crystal & space group & system & functional & theoretical E$_{g}$ [eV] \\
\hline
Mn5Pt & P-62m & on the lattice of Mn5Ni & optB88-vdW & 0.00 \\